Task: estimate the GGA-PBE result for substitutional Te on the Sb site (Te(Sb)) in CuPt-ordered InAs0.5Sb0.5 (R3m, no. 160) (site fraction 1/7).
Answer: substitution energy E_sub -0.27 eV

Task: estimate the MACE-MPA-0 (machine-learned potential) result for substitutional Ti on the Bi site (Ti(Bi)) in Li2NbBiO6 (R3, no. 146) (site fraction 1/4).
Answer: substitution energy E_sub -6.32 eV

Q: What does GGA-PBEsol give for substitutional Cl on the I site (Cl(I)) in Ta2Se8I (I422, no. 97) (site fraction 1/4) (remark: doubtful: the cells may differ in a second way, such as a distortion that only some of them made, so their differences needn't come from the stated change)?
A: The substitution energy E_sub is -0.17 eV.

Q: What does vdW-DF-C09 give for Hg substituting for Ga in Ga2S2Te (I41md) (1 in 12) (remark: doubtful: it includes the strain energy of another functional's geometry)?
A: The substitution energy E_sub is 1.81 eV.

Q: What does rev-vdW-DF2 give for substitutional Cl on the F site (Cl(F)) in Ca3PbF8 (Pm-3m, no. 221) (site fraction 1/16) (remark: doubtful: it includes the strain energy of another functional's geometry)?
A: The substitution energy E_sub is 3.14 eV.

Q: What does DFT-LDA give for substitutional In on the Ge site (In(Ge)) in GeCS4 (I-4, no. 82) (site fraction 1/5) (remark: doubtful)?
A: The substitution energy E_sub is 0.40 eV.

Q: What does MACE-MPA-0 (machine-learned potential) give for Zn incorporated on the B sublattice in w-BN (P6$_3$mc, no. 186) (1-in-24 replacement)?
A: The substitution energy E_sub is 5.26 eV.

Q: What does GGA-PBE give for V substituting for Sn (site 1 of 2) in Sn3GeO8 (Cmmm) (1 in 6)?
A: The substitution energy E_sub is -1.89 eV.

Task: estimate the r²SCAN result for substitutional S on the P site (S(P)) (next to 4 Nb and 2 Ta) in ordered Ta0.5Nb0.5P (Imm2, no. 44) (site fraction 1/18) (remark: doubtful).
Answer: substitution energy E_sub -0.33 eV

Task: estimate the vdW-DF result for substitutional Zn on the Hg site (Zn(Hg)) in CaHgBi (F-43m, no. 216) (site fraction 1/8) (remark: doubtful: it includes the strain energy of another functional's geometry).
Answer: substitution energy E_sub 0.06 eV

Q: What does GGA-PBEsol give for substitutional Hf on the Nb site (Hf(Nb)) in NbP (I41md, no. 109) (site fraction 1/18)?
A: The substitution energy E_sub is -0.15 eV.

Q: What does r2SCAN+D3(BJ) give for substitutional Ge on the Ga site (Ge(Ga)) (site 1 of 4) in Ga4Te2SeS (P3m1, no. 156) (site fraction 1/16) (remark: doubtful: it includes the strain energy of another functional's geometry)?
A: The substitution energy E_sub is 1.69 eV.